DFT results

r²SCAN+rVV10 with HSE06 band edges run on P4bm Ba2TiSi2O8 (110)/Pmc21 AlGaN2 (010) [wurtzite (10-10)] heterojunction finished: valence band discontinuity ΔEv (positive if higher in Ba2TiSi2O8) = -1.29 eV, conduction band discontinuity ΔEc (positive if higher in Ba2TiSi2O8) = 0.18 eV